Simulation summary

Crystal & Space group & System & Method & Substitution energy [eV] \\
\hline
tetragonal Ba-Al compound Ba$_{2}$Al & I4/mmm, #139 & Zn$_\text{Al}$ center, sublattice concentration 1/9 & PET-MAD-S 1.6 (machine-learned potential) & -0.09 \\
orthorhombic Co-Ni-Ga compound Co$_{5}$Ni$_{2}$Ga & Amm2, #38 & Si$_\text{Ga}$ center, sublattice concentration 1/4 & PET-OMat-S (machine-learned potential) & -0.72 \\